Computed values

[DFT-r2SCAN] clinopyroxene MgGeO3 [C2/c]: mass-specific heat capacity at 300 K = 0.621 J/g·K
[DFT-r2SCAN] Ca₂LuSbO₆ [R3̄, rhombohedral], neutral O vacancy (V_O), 40-atom cell, from the pure elements: formation energy E_f = 4.4 eV